First-principles data

According to r2SCAN+U, K₂NaV₃F₁₂ [R3̄] has a m*_DOS (electrons) of 15 m0, a 300 K effective density of conduction-band states NC of 1.5e+21 cm⁻³, a separation between the lowest conduction band and the next one of the same spin of 0.01 eV, a separation between Ec↑ and Ec↓ of 1.22 eV, a mh* (DOS) of 26 m0 and a hole effective density of states (Nv) at 300 K of 3.2e+21 cm⁻³.
At the r2SCAN+rVV10 level, P4N4Cl8 [P42/n] shows a m*_DOS (electrons) of 2.3 m0, a 300 K effective density of conduction-band states NC of 8.7e+19 cm⁻³, a gap to the next-higher conduction band of 0.00 eV, a hole eff. mass of 24 m0, a mh* (DOS) of 15 m0 and a hole effective density of states (Nv) at 300 K of 1.4e+21 cm⁻³.
According to r2SCAN, NaAg(CN)₂ [C2/c] has a m*_DOS (electrons) of 1.6 m0, a 300 K effective density of conduction-band states NC of 5.1e+19 cm⁻³, a gap to the next-higher conduction band of 0.00 eV, a hole eff. mass of 2.0 m0, a mh* (DOS) of 5.4 m0 and a hole effective density of states (Nv) at 300 K of 3.1e+20 cm⁻³.
According to r2SCAN, Ca₃La₄O₉ [R3] has a m*_DOS (electrons) of 0.71 m0, a 300 K effective density of conduction-band states NC of 1.5e+19 cm⁻³, a gap to the next-higher conduction band of 0.71 eV, a hole eff. mass of 3.8 m0, a mh* (DOS) of 4.5 m0 and a hole effective density of states (Nv) at 300 K of 2.4e+20 cm⁻³.
At the r2SCAN level, BiTeO₄F [C2/m] shows a m*_DOS (electrons) of 1.8 m0, a 300 K effective density of conduction-band states NC of 6.1e+19 cm⁻³, a gap to the next-higher conduction band of 0.19 eV, a hole eff. mass of 1.1 m0, a mh* (DOS) of 3.3 m0 and a hole effective density of states (Nv) at 300 K of 1.5e+20 cm⁻³.
According to r2SCAN+rVV10, AlSe [P6̄m2] has a m*_DOS (electrons) of 2.1 m0, a 300 K effective density of conduction-band states NC of 7.5e+19 cm⁻³, a gap to the next-higher conduction band of 0.03 eV, a hole eff. mass of 0.55 m0, a mh* (DOS) of 1.5 m0 and a hole effective density of states (Nv) at 300 K of 4.6e+19 cm⁻³.
At the r2SCAN level, HgSbF6 [P42/mcm] shows a m*_DOS (electrons) of 1.3 m0, a 300 K effective density of conduction-band states NC of 3.9e+19 cm⁻³, a separation between the lowest conduction band and the next one of the same spin of 0.00 eV, a hole eff. mass of 3.8 m0, a mh* (DOS) of 4.0 m0 and a hole effective density of states (Nv) at 300 K of 2e+20 cm⁻³.
At the r2SCAN level, Fr₂PuO₄ [I4/mmm] shows a m*_DOS (electrons) of 6.8 m0, a 300 K effective density of conduction-band states NC of 4.4e+20 cm⁻³, a separation between the lowest conduction band and the next one of the same spin of 0.16 eV, a hole eff. mass of 4.6 m0, a mh* (DOS) of 6.4 m0 and a hole effective density of states (Nv) at 300 K of 4e+20 cm⁻³.